Computed values

| Crystal | Space group | Method | Result |
|---|---|---|---|
| AuP | Imma | r2SCAN | rms displacement of P along one axis at 0 K 4.5 pm; rms displacement of P along one axis at 300 K 9.8 pm; rms displacement of Au along one axis at 0 K 3.9 pm; rms displacement of Au along one axis at 300 K 12.4 pm |
| magnesium hafnate | R3c | r2SCAN | rms displacement of O along one axis at 0 K 5.2 pm; rms displacement of O along one axis at 300 K 7.0 pm; rms displacement of Mg along one axis at 0 K 4.9 pm; rms displacement of Mg along one axis at 300 K 7.1 pm; rms displacement of Hf along one axis at 0 K 2.7 pm; rms displacement of Hf along one axis at 300 K 5.4 pm |
| BaBi$_2$O$_6$ | P-31m | r2SCAN | rms displacement of O along one axis at 0 K 6.3 pm; rms displacement of O along one axis at 300 K 12.0 pm; rms displacement of Ba along one axis at 0 K 4.1 pm; rms displacement of Ba along one axis at 300 K 10.8 pm; rms displacement of Bi along one axis at 0 K 3.1 pm; rms displacement of Bi along one axis at 300 K 9.1 pm |
| wollastonite (CaSiO3) | P-1 | r2SCAN | rms displacement of O along one axis at 0 K 5.9 pm; rms displacement of O along one axis at 300 K 9.3 pm; rms displacement of Si along one axis at 0 K 4.1 pm; rms displacement of Si along one axis at 300 K 6.9 pm; rms displacement of Ca along one axis at 0 K 4.7 pm; rms displacement of Ca along one axis at 300 K 8.1 pm |
| Li$_2$SrNiH$_6$ | C2/m | r2SCAN | rms displacement of Sr along one axis at 0 K 5.0 pm; rms displacement of Sr along one axis at 300 K 13.0 pm |
| lithium hexafluorohafnate | P-31m | r2SCAN | rms displacement of Li along one axis at 0 K 8.5 pm; rms displacement of Li along one axis at 300 K 11.5 pm; rms displacement of F along one axis at 0 K 6.1 pm; rms displacement of F along one axis at 300 K 10.1 pm; rms displacement of Hf along one axis at 0 K 3.1 pm; rms displacement of Hf along one axis at 300 K 7.4 pm |